compound, space group, method, result
tetragonal ScTi4Ni4CuGe5, "I-4, No. 82", hybrid DFT (HSE06), magnetic moment 0.00 μB/formula unit
orthorhombic Na-Li-Sn compound NaLi6Sn2, "Pnnm, No. 58", r2SCAN+rVV10, magnetic moment 0.00 μB per formula unit